First-principles data

DFT-r2SCAN gives a ScB$_{12}$/SiGe(110) stack an energy per unit interface area of 1.58 J/m². DFT-r2SCAN predicts that a ScIr$_{2}$/AlGaN$_{2}$(10-10) stack has an energy per unit interface area of 1.10 J/m².